First-principles data

* ferroelectric lithium niobate: PET-OMAD-S (machine-learned potential) unit cell volume (hexagonal axes, 30 atoms) 315.5 Å³
* GaB₅N₃P₃ (space group No. 156): rev-vdW-DF2 unit cell volume 133.6 Å³, number of atoms in the cell 12
* ordered InTe₀.₅S₀.₅ (space group No. 31): DFT (r2SCAN) (remark: doubtful: it relaxed to a cell whose proportions differ from the given one's by over 8%) unit cell volume 240.9 Å³, number of atoms in the cell 8
* InS (indium monosulfide) (space group No. 194): optB86b-vdW unit cell volume (8 atoms) 213.0 Å³
* RbMgBiCl₆ (space group No. 149): DFT (LDA) unit cell volume (Z = 1) 261.8 Å³
* Ta5Nb (space group R-3m): optB88-vdW unit cell volume (hexagonal axes) 338.2 Å³, number of atoms in the cell 18
* PbZnSSe (space group No. 123): MACE-MPA-0 (machine-learned potential) unit cell volume 95.31 Å³, number of formula units Z 1
* ScNi₂Pt₃ (space group No. 65): DFT (r2SCAN) unit cell volume (12 atoms) 185.0 Å³, volume per atom 15.41 Å³
* A15 Ti₃Au: revTPSS unit cell volume 129.3 Å³, number of atoms in the cell 8
* Sr2Ir (space group Fm-3m): DFT (r2SCAN) unit cell volume 375.2 Å³, number of atoms in the cell 12, volume per atom 31.27 Å³
* PtAu₂AgIn₂ (space group No. 160): PET-OMat-S (machine-learned potential) unit cell volume (hexagonal axes) 396.2 Å³, number of formula units Z 3
* ScZr₂Sn (space group No. 123): DFT (r2SCAN) unit cell volume 89.00 Å³, number of formula units Z 1, volume per atom 22.25 Å³